Calculated properties

linear response in r²SCAN run on TiZr6N6H2 in R3m, no. 160 finished: electron-phonon coupling constant λ = 0.61
linear response in PBEsol run on In4PS3 in I4/mmm, no. 139 finished: electron-phonon coupling constant λ = 0.68
linear response in r²SCAN run on AlTi2Nb2N5 in I4/mmm, spin-orbit: if heavy finished: electron-phonon coupling constant λ = 1.19
linear response in r²SCAN run on Ni4Tb3Si4 in Immm, no. 71 finished: electron-phonon coupling constant λ = 0.57
linear response in r²SCAN run on ZrN in P63/mmc finished: electron-phonon coupling constant λ = 0.15; vs observed: ZrN (Fm-3m): electron–phonon coupling constant = 0.67